Simulation summary

Within r²SCAN, Gd₃Fe₂Ni₇ [R3̄m] is found to have a total magnetic moment of 14.84 μB/formula unit.

Within r²SCAN+rVV10, MgMn₂Te₃ [P6₃/mcm] is found to have a total magnetic moment of 0.00 μB/formula unit.

Ti₈VReOs₂B₁₂ [P2/m] was studied in GGA-PBEsol, where its magnetic moment equals 0.00 μB/formula unit.

Within r²SCAN, Cs₂LiCu₂Fe₂TaSe₈ [P2] is found to have a net magnetisation per formula unit of 0.00 Bohr magnetons.

beta-KBiS₂ was studied in r²SCAN+rVV10, where its magnetic moment per formula unit equals 0.00 μB.

Within vdW-DF3-opt2, AgBr3 [R-3m] is found to have a magnetic moment of 0.00 μB per formula unit.

Within GGA-PBEsol, CuInV₂O₆ [P4/mmm] (remark: doubtful; another spin order may be lower) is found to have a net magnetisation per formula unit of 0.52 Bohr magnetons.

LiCuMgF₆ [P4₂nm] was studied in r²SCAN, where its total magnetic moment per formula unit equals 0.00 μB.

Within r²SCAN, Ru2Sn3 [I-42m] is found to have a net magnetisation per formula unit of 0.00 Bohr magnetons.

CuCd₂As₂O₈ [P1̄] was studied in r²SCAN+rVV10 (remark: other calculations of this phase find no net moment), where its magnetic moment per formula unit equals 1.00 μB.

Within r²SCAN+U, MnFeSc₂O₆ [P31m] (remark: the magnetic order is undecided) is found to have a magnetic moment per formula unit of 0.33 μB.

Within GGA-PBE, gaspéite (NiCO₃) is found to have a total spin moment of 0.00 μB/formula unit.